Simulation summary

crystal; method; remark; acceptor ionisation energy [eV]
crystal of Ga2O3 with magnesium doping of 10^18 per cm³, thermally annealed at 950 °C following 950 °C growth at anion share 1 under hydrogen at 10^0 bar; r2SCAN; hydrogen from H2 or its compound with the anion, whichever gives it the lower chemical potential; 0.385